According to AM05, Ag (Fm-3m) (+3% shear strain between [110] and [001]) has a density of states N(E) averaged over approximately E$_{F}$ ± 0.2 eV of 0.257 states/eV per atom, a mean Fermi velocity ⟨v$_{F}$⟩ of 14.45 10⁵ m/s, an orientationally averaged unscreened plasma frequency of 9.292 eV, a mean ρ$_{0}$ × λ over crystal directions of 8.416 10⁻¹⁶ Ω m² and a shear stress τ of 1.366 GPa. When unstrained Ag (Fm-3m) is measured, the plasma energy is 9.17 eV (Drude fit to measured dielectric function). At the DFT-PBEsol level, face-centered cubic Pd shows a density of states N(E) averaged over approximately E$_{F}$ ± 0.2 eV of 2.126 states/eV per atom, a mean Fermi velocity ⟨v$_{F}$⟩ of 3.001 10⁵ m/s, an orientationally averaged unscreened plasma frequency of 7.468 eV and a mean ρ$_{0}$ × λ over crystal directions of 4.061 10⁻¹⁶ Ω m². Experimentally, it has a plasma energy of 5.67 eV (from infrared Drude fit, optical). At the DFT (LDA) level, In (Fm$\bar{3}$m, No. 225) shows a density of states N(E) averaged over approximately E$_{F}$ ± 0.2 eV of 0.436 states/eV per atom and a mean Fermi velocity ⟨v$_{F}$⟩ of 14.82 10⁵ m/s. At the LAK level, Ag$_{3}$Ti (I4/mmm, No. 139) shows a density of states N(E) averaged over approximately E$_{F}$ ± 0.2 eV of 0.499 states/eV per atom, a mean Fermi velocity ⟨v$_{F}$⟩ of 3.922 10⁵ m/s, a spin polarization near E$_{F}$ of 12.02 % and a maximum site-projected spin moment of 0.680 Bohr magnetons. According to revPBE+D3(BJ), a 2D sheet of SnSeTe has a density of states N(E) averaged over approximately E$_{F}$ ± 0.2 eV of 0.385 states/eV per atom. At the LDA (VWN) level, B11 AgZr (+2.4% uniaxial strain along [110]) shows a density of states N(E) averaged over approximately E$_{F}$ ± 0.2 eV of 0.574 states/eV per atom and a mean Fermi velocity ⟨v$_{F}$⟩ of 4.651 10⁵ m/s. At the DFT (LDA) level, In$_{3}$P$_{2}$As (100) (I4/mmm, No. 139) (3.9 Å film) (remark: doubtful) shows a density of states N(E) averaged over approximately E$_{F}$ ± 0.2 eV of 0.315 states/eV per atom. At the DFT-PBE level, NiAs-type CuSn (-2% uniaxial strain along [0001]) shows a density of states N(E) averaged over approximately E$_{F}$ ± 0.2 eV of 0.321 states/eV per atom and a mean Fermi velocity ⟨v$_{F}$⟩ of 11.76 10⁵ m/s.